Within r²SCAN, a neutral Ac vacancy in SrAcAl3O7 (Cmm2) (Ac-rich) is found to have an unrelaxed defect formation energy of 16.30 eV and a Δμ_tot of 3 μB.
A neutral Pd vacancy defect (Vac(Pd)) in L21 HfPd₂Sn (palladium-rich environment) was studied in r²SCAN, where its unrelaxed defect formation energy equals 1.23 eV and its Δμ_tot equals 0.0 μB.